hexagonal Ni6BP2 (#189) | DFT (r2SCAN) | ΔH_f -0.5 eV atom⁻¹
rhombohedral CsAsF6 (#166) | DFT (r2SCAN) | ΔH_f -2.7 eV atom⁻¹
garnet Li3Nd3Te2O12 | DFT (PBEsol) | ΔH_f -2.4 eV atom⁻¹
Mg2Pb2AsP3 (C2) | r²SCAN+rVV10 | ΔH_f -0.2 eV atom⁻¹
B2 TaRu (#221) | DFT (r2SCAN) | ΔH_f -0.3 eV atom⁻¹
trigonal InAl2F9 (#150) | DFT (r2SCAN) | ΔH_f -3.5 eV atom⁻¹
Y3Pt2 (P4/mbm) | DFT (r2SCAN) | ΔH_f -1.1 eV atom⁻¹
rhombohedral Hf2AsP (#160) | r²SCAN+SOC (remark: doubtful: it includes the strain energy of another functional's geometry) | ΔH_f -1.3 eV atom⁻¹
tetragonal Ag2AuTlTiSe4 (#111) | TPSS | ΔH_f -0.4 eV atom⁻¹
CuV2O6 (P-1) | r²SCAN+U | ΔH_f -2.0 eV atom⁻¹
monoclinic Na3Rh2NpS6 (#12) | DFT (r2SCAN) | ΔH_f -1.2 eV atom⁻¹
orthorhombic BaCu2Se2 (#70) | DFT (r2SCAN) | ΔH_f -1.0 eV atom⁻¹
BaSc2Te4 (Pnma) | r²SCAN+rVV10 | ΔH_f -1.7 eV atom⁻¹
tetragonal BiPO4 (#141) | hybrid DFT (HSE06) | ΔH_f -2.0 eV atom⁻¹ [experimental value: BiPO4 (monoclinic, P21/c): formation enthalpy = -1173 kJ/mol]
triclinic Ag2InAsSe4 (#1) | r²SCAN+rVV10 | ΔH_f -0.3 eV atom⁻¹
triclinic SrRhF6 (#2) | DFT (r2SCAN) | ΔH_f -2.7 eV atom⁻¹
monoclinic Cu2B2S3Se (#7) | DFT (r2SCAN) | ΔH_f -0.4 eV atom⁻¹
GdFeGeO5 (Pbam) | r²SCAN+U | ΔH_f -2.5 eV atom⁻¹
monoclinic InGaAlP3 (#9) | hybrid DFT (HSE06) | ΔH_f -0.5 eV atom⁻¹
orthorhombic SrTe3S6 (#36) | r²SCAN+rVV10 | ΔH_f -0.4 eV atom⁻¹
monoclinic LiBaVF6 (#5) | r²SCAN+U | ΔH_f -3.5 eV atom⁻¹
Nb5V (C2/m) | DFT (r2SCAN) | ΔH_f 0.0 eV atom⁻¹
triclinic TlAg2HfCl8 (#2) | r²SCAN+rVV10 | ΔH_f -1.4 eV atom⁻¹
monoclinic CaBi2TcO6 (#14) | DFT (r2SCAN) | ΔH_f -1.8 eV atom⁻¹